Calculated properties

With SevenNet-l3i5 (machine-learned potential), we obtain for Ni2FeO3 [P-3m1] (remark: not the ground state) a conventional cell volume (Z = 1) of 58.89 Å³.
Calculations on Sr3Au2In9 [Immm] with r2SCAN yield a volume of the conventional unit cell (Z = 2) of 736.4 Å³.
With PBEsol, we obtain for pyrite FeS2 a volume of the unit cell of 151.3 Å³ and a number of atoms in the cell of 12.
With LDA, we obtain for Zn4SSe2Te [P3m1] a volume of the conventional unit cell of 181.8 Å³ and a number of formula units Z of 1.
With MACE-MPA-0 (machine-learned potential), we obtain for Zn2Hg2BeO5 [C2/m] a unit-cell volume of 266.5 Å³ and a number of formula units Z of 2.
Calculations on TiTe4 [P4/mcc] with r2SCAN yield a cell volume V (10 atoms) of 302.8 Å³.
Calculations on LiGe2H3O5 [P1] with MACE-MPA-0 (machine-learned potential) yield a unit cell volume of 141.9 Å³ and a number of atoms in the cell of 11.
With r2SCAN, we obtain for Ti5In4 [I4/mmm] a unit-cell volume (18 atoms) of 341.5 Å³.
With r2SCAN, we obtain for AuSr2 [Pnma] a unit-cell volume (Z = 4) of 418.4 Å³.
With r²SCAN+U, we obtain for Fe2Sc2O7 [Fd-3m] a volume of the unit cell (Z = 8) of 909.9 Å³ and a volume per atom of 10.34 Å³.
With r2SCAN, we obtain for YLaO3 [C2/m] a unit cell volume (20 atoms) of 301.6 Å³.
With PBE, we obtain for rock-salt LiCl [Fm-3m] a unit cell volume (Z = 4) of 136.2 Å³ and a volume per atom of 17.02 Å³.